First-principles data

| formula | space group | theory | result |
|---|---|---|---|
| VNbCB | R3m | PW91 | unit cell volume (hexagonal axes) 128.5 Å³; number of atoms in the cell 12 |
| half-Heusler TiPtGe | - | DFT-r2SCAN | unit cell volume (12 atoms) 210.4 Å³ |
| Au2ZnAl2 | Pmmn | DFT-r2SCAN | unit cell volume 172.1 Å³; number of atoms in the cell 10 |
| Lu3Gd2Tl3 | P6_3/mcm | PBE+U | unit cell volume 461.6 Å³; number of atoms in the cell 16 |
| MgLaPt2Al2 | P-3m1 | DFT-HSE06 | unit cell volume (6 atoms) 118.1 Å³ |
| BaMgGaSn2 | I-4m2 | SevenNet-0 (machine-learned potential) | unit cell volume (Z = 2) 292.7 Å³ |
| HgCdS2 | Cm | Stillinger-Weber (force field) | unit cell volume 399.7 Å³; number of formula units Z 4 |
| TiNiGeSi | Pmn2_1 | DFT-PBEsol | unit cell volume (8 atoms) 107.4 Å³ |